Calculations on LiMgVO4 (No. 63) with DFT-r2SCAN yield a phonon entropy Sph(50 K) of 3.5 J/(mol K), a phonon entropy Sph(100 K) of 19.6 J/(mol K), a phonon entropy Sph(200 K) of 67.9 J/(mol K), a phonon entropy Sph(298 K) of 112.7 J/(mol K), a phonon entropy Sph(600 K) of 212.8 J/(mol K) and a phonon entropy Sph(1000 K) of 296.8 J/(mol K).

With DFT-r2SCAN, we obtain for SrMg2CoGa (No. 123) an energy above the ground-state hull of 147 meV per atom, a cohesive energy of 2.64 eV per atom, a total DOS at the Fermi energy of 0.35 per eV per atom, a bare linear specific-heat coefficient γb of 4.15 mJ/(mol K²) and a crystallographic density Dx of 3.91 g/cm³.

With r2SCAN+U, we obtain for ZnFeGaO4 (No. 74) an isochoric molar heat capacity at 50 K of 14.0 J/(mol K), an isochoric molar heat capacity at 100 K of 47.6 J/(mol K), an isochoric molar heat capacity at 200 K of 103.6 J/(mol K), an isochoric molar heat capacity at 298 K of 133.7 J/(mol K), an isochoric molar heat capacity at 600 K of 162.4 J/(mol K) and an isochoric molar heat capacity at 1000 K of 170.1 J/(mol K).

Calculations on YMg4Zn2 (Cmmm) with DFT-r2SCAN yield an energy above the ground-state hull of 30 meV per atom, a cohesive energy of 2.16 eV per atom, a total DOS at the Fermi energy of 0.40 per eV per atom, a bare linear specific-heat coefficient γb of 6.58 mJ/(mol K²) and a crystallographic density Dx of 3.55 g/cm³.